Computed values

[r2SCAN with HSE06 band edges] Ba2WO3F4 (Cc), interstitial H: ZPL for capture of a valence-band hole (initial charge state 0) = 4.17 eV, Franck-Condon shift d_FC for capture of a hole by a center of charge 0 = 1.17 eV, mean phonon energy ħω for hole capture at q = 0 = 89 meV, lower-bound Huang-Rhys factor for capture of a hole by the defect with charge 0 = 13.2, classical barrier height E_b for nonradiative h⁺ capture at q = 0 = 1.93 eV, emission peak energy for radiative hole capture in charge state 0 = 3.01 eV
[DFT (PBEsol)] K3SeO4H (P-43m, no. 215): min. optical phonon freq. at Γ (imag. as negative) = 70.48 1/cm, ⟨ε_∞⟩ = 2.594, mean long-wavelength refractive index = 1.611, birefringence (n_e − n_o) = 0.000
[r2SCAN meta-GGA] SnTi3O8 (Immm, no. 71): pressure shift rate of the highest-frequency vibrational mode = 5.5 cm-1/GPa, mode Grüneisen parameter γ of the highest optical phonon = 1.54, lowest mode Grüneisen parameter γ_i, excluding modes below 50 cm-1 = -5.3, B = 223 GPa
[r2SCAN+rVV10] InAgSe2 (P3m1, no. 156): imaginary part of the interband dielectric function at 0.5 eV = 2.6, imaginary part of the interband dielectric function at 0.75 eV = 2.3, imaginary part of the interband dielectric function at 1 eV = 1.5, imaginary part of the interband dielectric function at 1.25 eV = 1.3, imaginary part of the interband dielectric function at 1.5 eV = 1.5, imaginary part of the interband dielectric function at 2 eV = 2.1
[r2SCAN+rVV10] SiAsTe3 (R-3, no. 148), 300 K: intragranular κ_lat along the a axis (grain size 100 nm) = 1.6 W/m-K, κ_L ∥ b (within one 100 nm grain) = 1.6 W/m-K, κ_L ∥ c (within one 100 nm grain) = 0.40 W/m-K
[r2SCAN meta-GGA] In2Ba3O6 (I4/mmm, no. 139): elastic shear modulus = 41.8 GPa, modulus of elasticity in tension = 110 GPa, transverse contraction ratio = 0.32, ρ = 6.41 g/cc, bulk modulus −V(∂P/∂V) = 99.9 GPa, A^U = 0.93
[r2SCAN with spin–orbit coupling] RhTiAs (Pnma, no. 62) (remark: The undoped crystal's own electrons and holes change the coefficient by 10 μV/K or more up to 10²¹ per cm³ at 300 K, up to 10²¹ at 600 K and up to 10²¹ at 900 K, and the second set's often at heavier doping and lower temperature too. Those values hang on the overlap, and on giving electrons and holes the same relaxation time. r2SCAN can close a real gap. HSE06 gives these bands no gap): undoped conductivity σ divided by scattering time τ at 300 K = 20 ×10¹⁸ per Ω m s, undoped conductivity σ divided by scattering time τ at 600 K = 28 ×10¹⁸ per Ω m s, undoped conductivity σ divided by scattering time τ at 900 K = 34 ×10¹⁸ per Ω m s
[r2SCAN meta-GGA] Au2Pt3 (P-3m1, no. 164) (remark: without LO-TO splitting): highest phonon wavenumber at q = 0 (without LO–TO splitting) = 155 1/cm
[r2SCAN meta-GGA] CeBaO3 (Pm-3m, no. 221): E_above_hull = 48 meV/atom, cohesion energy = 6.29 eV atom⁻¹, ρ = 6.16 g/cc [experimental value: CeBaO3 (perovskite type, Pnma): density 6.355 g/cm³ (X-ray cell volume)]
[r2SCAN with HSE06 band edges] RhAs/6H-SiC(000-1) Schottky junction (remark: this method failed its lab check): electron barrier height = 1.04 eV, hole barrier height = 1.87 eV
[r2SCAN meta-GGA] VCa2N3 (C2/c, no. 15), (10-1) face, CaV-terminated, with CaN2 beneath, from the bulk band edges: valence band maximum below the vacuum level = 3.30 eV
[r2SCAN meta-GGA] chalcopyrite BeGeAs2 (remark: signs depend on the cell's orientation): electronic contribution to the electro-optic coefficient r63 = -1.72 pm/V, electronic contribution to the electro-optic coefficient r41 = -1.74 pm/V
[r2SCAN with HSE06 band edges] ZnMg2N2 (I4/mmm, no. 139), Cr(Mg) defect, Δμ from equilibrium with the host's decomposition products (remark: further charges may be stable): formation energy (E_F = E_g/2) = 1.02 eV
[r2SCAN meta-GGA] ZnPdHf2 (P4/mmm, no. 123) (remark: metallic, and in good metals electrons carry most of the heat): Pugh's ratio B/G = 3.60, longitudinal sound velocity = 3.98 km s⁻¹, S-wave velocity V_S = 1.79 km s⁻¹, Debye sound velocity v_D = 2.02 km s⁻¹, Debye temperature θ_D = 230 K, κ_L,min = 0.62 W/m-K
[r2SCAN+U] Cr2NiGeO6 (R3, no. 146), 600 K: 50% thermal conductivity accumulation frequency = 90 1/cm, 90% thermal conductivity accumulation frequency = 195 1/cm
[r2SCAN meta-GGA] RbGe3TaO9 (P-6c2, no. 188) (remark: signs depend on the cell's orientation): electronic contribution to the electro-optic coefficient r22 = 0.07 pm/V
[r2SCAN meta-GGA] VTa5 (Cmmm, no. 65): log-log slope of magnetic moment versus volume = 2.89, bulk modulus −V(∂P/∂V) = 189 GPa
[DFT (PBEsol)] MgLa2TiO6 (C2/m), -1.2% uniaxial strain along [001]: min. optical phonon freq. at Γ (imag. as negative) = 76.29 1/cm, ⟨ε_∞⟩ = 5.308, mean long-wavelength refractive index = 2.304
[r2SCAN meta-GGA] InLi2Ce (P4/mmm, no. 123), under +1.5% shear between [001] and [100]: average DOS within approximately ±0.2 eV of the Fermi level = 1.150 states/eV per atom, mean Fermi velocity ⟨v_F⟩ = 2.481 10⁵ m/s, energy relative to the unstrained structure = 0.497 meV/atom, shearing stress = 0.465 GPa
[r2SCAN meta-GGA] ZnSe (R3m, no. 160) (remark: signs depend on the cell's orientation): piezoelectric coefficient d15 = -1.4 pC/N, piezoelectric coefficient d22 = 0.0 pC/N, piezoelectric coefficient d31 = -0.4 pC/N, piezoelectric coefficient d33 = 0.3 pC/N
[r2SCAN with spin–orbit coupling] Ni2FeScC (P4/mmm, no. 123): orbital moment per Fe atom (M ∥ c) = 0.045 Bohr magnetons
[DFT (PBEsol)] AlIrLa (P-62m, no. 189): min. optical phonon freq. at Γ (imag. as negative) = 65.90 1/cm, e-ph resistivity at 300 K (I ∥ ab) = 84.35 micro-ohm cm, ρ_c (phonon-limited, 300 K) = 89.90 micro-ohm cm, λ_ep = 0.537, electron mean free path (EMFP) at 300 K = 3.307 nm
[HSE06 hybrid DFT] Be13C5N2 (P-3m1, no. 164): theoretical minimum direct band gap = 2.72 eV
[HSE06 hybrid DFT] Cu3AgLa2As4 (C222, no. 21), Ge(As) defect (site 2 of 3), 1 out of 12 (remark: doubtful: it includes the strain energy of another functional's geometry): ΔE_sub = 0.31 eV